DFT results

SF4 in #113
functional: BSE on r2SCAN
S K-edge linear dichroism: 0.99 Mb
Bethe-Salpeter exciton binding energy Eb of the first S 1s absorption peak: 7.8 eV